DFT results

Calculations on Ag7Co7Au6Rh6O26 [R-3] (temperature: 300, grain: 50) with r2SCAN+U yield a lattice thermal conductivity along c at 300 K by the Boltzmann equation in r2SCAN+U of 16.85 W/(m K) and a share of the lattice thermal conductivity in r2SCAN+U at 300 K that is left in grains of 50 nm of 44 %.